formula & space group & method & result \\
\hline
IrCu & P4/mmm & PBE & cell volume (Z = 1) 26.87 Å³ \\
InFeNAs & P3m1 & r2SCAN+rVV10 & unit-cell volume 63.35 Å³; number of formula units Z 1 \\
WTeCrMoS$_{12}$ & P4 & PBEsol & unit cell volume 410.1 Å³; number of atoms in the cell 16 \\
CuGaTeS & Cc & r2SCAN & cell volume 361.8 Å³; number of formula units Z 4 \\
Co5Se8 & F-43m & r2SCAN & conventional cell volume 966.2 Å³; number of atoms in the cell 52 \\
RbBa$_2$IO$_6$ & Fm-3m & r2SCAN & cell volume V 682.4 Å³; number of formula units Z 4 \\
GeSn$_3$O$_8$ & C2/m & PBE & conventional cell volume 284.7 Å³; number of formula units Z 2 \\
MgZnGaNbO6 & R3 & PBEsol & volume of the unit cell (hexagonal axes) 312.3 Å³; number of formula units Z 3 \\
InAl2NAs2 & Imm2 & LDA & unit cell volume 229.4 Å³; number of formula units Z 2 \\
YScCS & P63mc & r2SCAN & conventional cell volume (Z = 2) 138.1 Å³ \\
Ca$_2$NbSnO$_6$ & I4/m & MACE-MPA-0 (machine-learned potential) & unit cell volume (20 atoms) 260.6 Å³ \\
TlAlPSb & P3m1 & PBEsol & unit-cell volume 110.0 Å³; number of atoms in the cell 4; volume per atom 27.49 Å³ \\
LuVGe$_4$ & F222 & SevenNet-0 (machine-learned potential) & conventional cell volume (24 atoms) 415.5 Å³ \\
ordered Mg$_{0.5}$Cd$_{0.5}$Y & P4mm & LAK & volume of the conventional unit cell (4 atoms) 113.8 Å³ \\
SrAuZnSn$_2$ & I-4m2 & r2SCAN & unit cell volume 249.4 Å³; number of formula units Z 2 \\
Ra$_4$SrUO$_8$ & P1 & r2SCAN & conventional cell volume 298.8 Å³; number of formula units Z 1; volume per atom 21.34 Å³ \\
ThReZn & Imma & r2SCAN+rVV10 & cell volume V 231.2 Å³; number of formula units Z 4 \\
NaGaSe$_2$ & I-42d & PBE & volume of the conventional unit cell 441.6 Å³; number of atoms in the cell 16; volume per atom 27.60 Å³ \\
h-boron nitride & - & r2SCAN+rVV10 & volume of the conventional unit cell (4 atoms) 35.39 Å³ \\
C29H35NO6 & P1 & r2SCAN+rVV10 & cell volume V (Z = 1) 629.1 Å³ \\
sodium tantalate (NaTaO$_3$) & R3c & PBEsol & unit cell volume (hexagonal axes) 356.6 Å³; number of formula units Z 6 \\
zinc-blende germanium carbide & - & LAK & unit cell volume 99.32 Å³; number of formula units Z 4 \\
NaBiSSe & R3m & PBE & unit cell volume (hexagonal axes, Z = 3) 311.8 Å³ \\
MoP & P-6m2 & PBE & volume of the conventional unit cell 29.09 Å³; number of formula units Z 1; volume per atom 14.55 Å³ \\
tantalum pentoxide (Ta$_2$O$_5$) & Cmmm & vdW-DF-cx & conventional cell volume 194.3 Å³; number of atoms in the cell 14; volume per atom 13.88 Å³ \\
Lu$_3$AlO$_6$ & R-3 & r2SCAN & unit cell volume (hexagonal axes) 747.6 Å³; number of formula units Z 6 \\
double perovskite Sr2AlTaO6 & Fm-3m & r2SCAN & unit-cell volume 472.4 Å³; number of formula units Z 4 \\
MgRuSb & F-43m & r2SCAN & cell volume (Z = 4) 238.0 Å³; volume per atom 19.83 Å³ \\
Zr$_6$PdTe$_2$ & P-62m & r2SCAN & volume of the conventional unit cell 197.1 Å³; number of atoms in the cell 9; volume per atom 21.90 Å³ \\
GdPt$_4$In & F-43m & r2SCAN & unit cell volume 439.9 Å³; number of atoms in the cell 24 \\
ReW$_2$MoO$_{12}$ & P4mm & PBE & conventional cell volume (Z = 1) 226.3 Å³ \\
copper (Cu) & Fm-3m & r2SCAN & volume of the unit cell (4 atoms) 45.78 Å³ \\